Computed values

Formula; Space group; System; Functional; Remark; Result
LuSi/Si (111) Schottky junction, with segregated Er; -; -; r²SCAN; -; interface energy 0.34 J/m²
tetragonal copper mercury fluoride CuHgF4; I4/mcm; -; r²SCAN; -; distance to the next valence band of its spin 0.00 eV
Ca3(BO3)As; P63/mmc; electrons; HSE06 with spin–orbit coupling; -; "highest power factor over relaxation time (300 K) 12 ×10¹⁰ W/(m K² s); highest power factor over relaxation time (600 K) 37 ×10¹⁰ W/(m K² s); highest power factor over relaxation time (900 K) 59 ×10¹⁰ W/(m K² s)"
orthorhombic tricopper silicide (Cu3Si); Pmm2; -; r²SCAN; metallic, and in good metals electrons carry most of the heat; "bulk over shear modulus 2.70; longitudinal sound speed 5.54 km/s; transverse sound speed 2.76 km/s; mean sound speed 3.09 km/s; Debye temperature 406 K; minimum lattice thermal conductivity 1.2 W/(m K)"